Fe₂Pd₅V (space group No. 55) | r2SCAN + spin-orbit coupling | spin magnetisation 0.51 T
Ba₂BiO₆Sb (space group No. 12), p-type carriers | r2SCAN + spin-orbit coupling | Seebeck coefficient at 900 K (doping 1e+18 per cm³) 732 μV/K | Seebeck coefficient at 900 K (doping 1e+19 per cm³) 533 μV/K | Seebeck coefficient at 900 K (doping 1e+20 per cm³) 336 μV/K | Seebeck coefficient at 900 K (doping 1e+21 per cm³) 142 μV/K
GaIn₃O₆ (space group No. 148), Mg-for-Ga substitution, Wyckoff position 3a (0, 0, 0) | DD-RSH-CAM (remark: further charges may be stable) | transition level above valence band (+1/-1) 1.31 eV | transition level below conduction band (+1/-1) 2.78 eV
MgO₂Zn (space group No. 156), Lu-for-Mg substitution | a hydrogen-like model (on r2SCAN's band mass) (remark: a hydrogen-like estimate) | defect's donor level by HSE06, below the conduction-band bottom 0.08 eV | defect's deepest level by HSE06, from the nearer band edge 0.08 eV
AgF₄Rh (space group No. 15) | DFT (r2SCAN) | computed least direct gap 1.74 eV
Cr4ZnGaS8 (space group I-4m2), neutral Cr vacancy, 28-atom cell, from the pure elements | DFT-PBEsol | formation energy 1.97 eV
V2MoF8 (space group C2/m) | r2SCAN+U | largest spin moment within a sphere 1.85 μB
Mn2CuZn6 (space group P6/mmm) | DFT (r2SCAN) (remark: metallic, and in good metals electrons carry most of the heat) | bulk over shear modulus 1.96 | longitudinal sound speed 4.75 km/s | transverse sound speed 2.62 km/s | mean sound speed 2.92 km/s | Debye temperature 361 K | minimum lattice thermal conductivity 0.96 W/(m K)
tetragonal scheelite BiVO4 (space group I41/a), Ce on Bi's site | r2SCAN with HSE06 band edges | zero phonon line (hole capture at charge 0) 1.87 eV | relaxation energy (hole capture at charge 0) 0.59 eV | mean phonon energy (hole capture at charge 0) 70 meV | lower bound on the Huang Rhys factor (hole capture at charge 0) 8.3 | classical barrier to nonradiative capture (hole capture at charge 0) 0.70 eV | emission peak if radiative (hole capture at charge 0) 1.28 eV
Ba₃N₂Sb₂Sr₃ (space group No. 194), p-type carriers | HSE06 + spin-orbit coupling | Seebeck coefficient at 900 K (doping 1e+18 per cm³) 552 μV/K | Seebeck coefficient at 900 K (doping 1e+19 per cm³) 358 μV/K | Seebeck coefficient at 900 K (doping 1e+20 per cm³) 185 μV/K
GdKNaNbO₅ (space group No. 129) | DFT (r2SCAN) | computed least direct gap 3.61 eV
Ag₂LiO₄Pu (space group No. 10) | r2SCAN+U | nearest neighbours (Pu–O) 1.98 Å | nearest neighbours (Li–O) 2.03 Å | nearest neighbours (Ag–O) 2.06 Å
MgS₄Zn₃ (space group No. 215) | DFT (r2SCAN) | shear modulus 30.5 GPa | Young's modulus 80.3 GPa | Poisson ratio 0.32 | density 3.56 g/cm³ | hydrostatic bulk modulus 73.1 GPa | universal anisotropy index 0.92
C10H18N2O2 (space group P-1) | r2SCAN+rVV10 | bulk modulus 11 GPa
Hf₂NTi (space group No. 71) | DFT (r2SCAN) | phonon energy below which half of the resistivity at 77 K lies 15 meV
germyl chloride (GeH₃Cl) (space group No. 36) | HSE06+D3 | computed smallest direct gap 6.280 eV
C₁₅H₁₅BrO₃ (space group No. 4) | r2SCAN+rVV10 | volume 9.5 Å³ per atom
AgO₃Se (space group No. 2), ultrathin sheet, number of layers: 1 | vdW-DF3-opt2 | cleavage energy 0.33 J/m²
monoclinic HfO2 (space group P21/c), Lu on Hf's site next to Ta on Hf's site | hybrid DFT (HSE06) | transition level above valence band (+1/0) 0.29 eV | transition level below conduction band (+1/0) 5.40 eV | transition level above valence band (0/-1) 4.78 eV | transition level below conduction band (0/-1) 0.91 eV | transition level above valence band (-1/-2) 5.39 eV | transition level below conduction band (-1/-2) 0.30 eV
(110)-oriented F₅InSr surface (space group No. 15), outermost layer F, subsurface F and F, from the bulk band edges | DFT (r2SCAN) | surface electron affinity 5.53 eV
AuBaSTe₂Y (space group No. 63) | r2SCAN+rVV10 shifted to the HSE06 gap | refractive index at 589 nm (along a) 3.35 | refractive index at 589 nm (along b) 3.42 | refractive index at 589 nm (along c) 3.19
NaNbO₂ (space group No. 194) | DFT (r2SCAN) | elastic constant (C11) 391 GPa | elastic constant (C12) 116 GPa | elastic constant (C13) 56.4 GPa | elastic constant (C33) 267 GPa | elastic constant (C44) 83.7 GPa
AgGa₁₂Y₄ (space group No. 229) | DFT (r2SCAN) (remark: metallic, and in good metals electrons carry most of the heat) | bulk over shear modulus 1.70 | longitudinal sound speed 4.63 km/s | transverse sound speed 2.66 km/s | mean sound speed 2.95 km/s | Debye temperature 329 K | minimum lattice thermal conductivity 0.78 W/(m K)
BaCuScSe₃ (space group No. 63) | an optimally tuned hybrid with spin-orbit coupling | computed band gap 1.79 eV
MnPdTi₄ (space group No. 123) | DFT (r2SCAN) | interband ε2 (0.5 eV) 78 | interband ε2 (0.75 eV) 57 | interband ε2 (1 eV) 43 | interband ε2 (1.25 eV) 36 | interband ε2 (1.5 eV) 30 | interband ε2 (2 eV) 20
Au₂SnSr₃ (space group No. 123) | DFT (r2SCAN) | unscreened plasma energy of free electrons 5.00 eV | least unscreened plasma energy over polarisations 3.73 eV | lowest plasmon 10.80 eV | plasmonic quality −ε1/ε2 at 633 nm 0.73 | sunlight absorbed by an opaque piece 37 % | daylight through a 10 nm film 48 %
sapphire (aluminium oxide), O interstitial neighboring a F-for-O substitution | hybrid DFT (HSE06) (remark: F_O–O_i(-1) has rearranged away from the named sites) | binding energy (positive if they attract) (F_O(+1) + O_i(-2) → F_O–O_i(-1)) 3.66 eV
C₃Ta₂W₂ (space group No. 12) | DFT (r2SCAN) | density of states within about 0.2 eV of the Fermi level 0.303 states/eV per atom
HgZn3TeSe3 (space group Pm) | PET-MAD-S 1.6 (machine-learned potential) | lowest optical phonon at the zone centre (negative if imaginary) 29.45 cm⁻¹
trigonal hafnium molybdate (space group No. 163), H interstitial | hybrid DFT (HSE06) | transition level above valence band (+1/0) 3.78 eV | transition level below conduction band (+1/0) 0.88 eV
amorphous Ge47S53 | r2SCAN+rVV10 (remark: a learned potential made the glass; this method failed its lab check; its conductivities tend to be low) | Allen-Feldman thermal conductivity at 300 K 0.252 W/(m K) | thermal diffusivity at 300 K 0.162 mm²/s
BaFeCoAs2 (space group I-4m2) | DFT (r2SCAN) | field gradient Vzz (Co) 5.87 ×10²¹ V/m² | field gradient's asymmetry (Co) 0.61 | quadrupole coupling size (Co) 59.6 MHz | highest NQR line (Co) 12.3 MHz | field gradient Vzz (As) 1.72 ×10²¹ V/m² | field gradient's asymmetry (As) 0.92